formula	space group	system	theory	result
triclinic V$_{2}$Te$_{2}$O$_{7}$F$_{2}$	#2	-	r2SCAN+U+rVV10	four-phonon scattering fraction for heat-carrying modes at 300 K from the Boltzmann transport equation with r2SCAN+U 27.0 %; MFP above which phonons contribute half of κ$_{L}$ at 300 K from the Boltzmann transport equation with r²SCAN+U 9.3 nm
rhombohedral MgNiO$_{2}$	#166	temperature: 300	r2SCAN+U	four-phonon scattering fraction for heat-carrying modes at 300 K from the Boltzmann transport equation with r2SCAN+U 6.0 %; MFP above which phonons contribute half of κ$_{L}$ at 300 K from the Boltzmann transport equation with r²SCAN+U 48.2 nm; gain in phonon thermal conductivity at 300 K with a single isotope per element (r2SCAN with a Hubbard U) 6.1 %